Calculated properties

With DFT-r2SCAN, we obtain for Rb3TlO3 (space group C2/m) a cell volume of 637.6 Å³ and a number of atoms in the cell of 28. Calculations on SrHf2F11 (space group Ibam) with DFT-r2SCAN yield a cell volume (56 atoms) of 902.7 Å³. With DFT-PBEsol, we obtain for Zn4SSePo2 (space group I-42m) a cell volume of 408.3 Å³ and a number of formula units Z of 2. Calculations on In2Ga3Sb5 (space group R3m) with DFT-PBE yield a cell volume (hexagonal axes) of 978.4 Å³ and a number of formula units Z of 3. Calculations on Y3Mg2Cu3 (space group P63/mcm) with DFT-r2SCAN yield a cell volume (16 atoms) of 340.6 Å³ and a volume per atom of 21.29 Å³. With DFT-r2SCAN, we obtain for LiMnP (space group P4/nmm) a cell volume (Z = 2) of 98.16 Å³ and a volume per atom of 16.36 Å³. With PBE+D3, we obtain for chalcopyrite MgSnP2 a cell volume of 404.6 Å³, a number of atoms in the cell of 16 and a volume per atom of 25.29 Å³. Calculations on ordered Ta0.5Nb0.5O2 (space group C2/m) with DFT-r2SCAN yield a cell volume (24 atoms) of 325.2 Å³ and a volume per atom of 13.55 Å³. With PET-OMAD-S+D3(BJ) (machine-learned potential), we obtain for wurtzite HgSe (space group P63mc) a cell volume (4 atoms) of 111.5 Å³. Calculations on Zr6CoAl2 (space group P-62m) with DFT-PBEsol yield a cell volume (Z = 1) of 175.4 Å³. Calculations on RbNaMgCdBi2 (space group Pmm2) with MACE-MPA-0 (machine-learned potential) yield a cell volume of 208.8 Å³, a number of formula units Z of 1 and a volume per atom of 34.80 Å³. With DFT (LDA), we obtain for Ba2AgAuO4 (space group C2/m) a cell volume of 270.4 Å³, a number of formula units Z of 2 and a volume per atom of 16.90 Å³. Calculations on sanmartinite (ZnWO4) with HSEsol yield a cell volume of 128.6 Å³ and a number of formula units Z of 2. Calculations on Hf2VCN2 (space group Imm2) with DFT-PBEsol (remark: not the ground state; doubtful) yield a cell volume (12 atoms) of 129.0 Å³ and a volume per atom of 10.75 Å³. Calculations on Sc2Ge2S7 (space group C2/m) with DFT-r2SCAN yield a cell volume (22 atoms) of 512.0 Å³ and a volume per atom of 23.27 Å³. Calculations on hexagonal Y2O3 (space group P-3m1) with BLYP yield a cell volume (Z = 1) of 71.54 Å³ and a volume per atom of 14.31 Å³. With DFT-r2SCAN, we obtain for SiO2 (space group P6222) a cell volume of 122.8 Å³ and a number of atoms in the cell of 9. Calculations on ordered Cd0.5Zn0.5Te (space group P-4m2) with DFT (LDA) yield a cell volume of 121.6 Å³ and a number of atoms in the cell of 4. With DFT-PBEsol, we obtain for cubic perovskite BaNbO3 a cell volume (Z = 1) of 67.48 Å³. Calculations on MgIn2S4 (space group P-1) with r2SCAN+rVV10 yield a cell volume (28 atoms) of 665.0 Å³. With r2SCAN+rVV10, we obtain for C13H12N4O2 (space group P21/m) a cell volume (62 atoms) of 580.9 Å³. Calculations on Cs2PdC2 (space group P-3m1) with DFT-PBEsol yield a cell volume (Z = 1) of 140.8 Å³. With DFT-HSE06, we obtain for Ca2CdZnSe2S2 (space group C2) a cell volume of 455.1 Å³ and a number of formula units Z of 2. Calculations on GaSnSe3 (space group P-31m) with r2SCAN+D3(BJ) yield a cell volume (10 atoms) of 258.6 Å³. With DFT-HSE06, we obtain for inverse trirutile Cr2WO6 (space group P42/mnm) a cell volume (Z = 2) of 185.6 Å³. With DFT-r2SCAN, we obtain for ordered Mg0.5Cd0.5SiSb2 (space group I-4) a cell volume (16 atoms) of 481.8 Å³. With PET-MAD-S 1.6+D3(BJ) (machine-learned potential), we obtain for ordered CuInSe0.5S0.5Te (space group C2) a cell volume (16 atoms) of 414.1 Å³ and a volume per atom of 25.88 Å³. Calculations on Ca2ScO3Cl (space group P4/nmm) with r2SCAN+D3(BJ)-ATM yield a cell volume (Z = 2) of 212.6 Å³. With DFT-r2SCAN, we obtain for Mg8Ga3Ge2 (space group Cmmm) a cell volume of 543.9 Å³ and a number of formula units Z of 2. With PBE+D3(BJ), we obtain for ZnSnO2 (space group P4/nmm) a cell volume (Z = 2) of 118.7 Å³. With MACE-MPA-0 (machine-learned potential), we obtain for Ta6FeSb2 (space group P-62m) a cell volume (9 atoms) of 161.9 Å³. Calculations on Pb3ZrTi2O9 (space group P4/mmm) with MACE-MPA-0 (machine-learned potential) yield a cell volume of 201.0 Å³ and a number of atoms in the cell of 15.